Simulation summary

DFT (PBEsol) predicts that WTiN (Pmn21) has a bulk modulus of 288 GPa.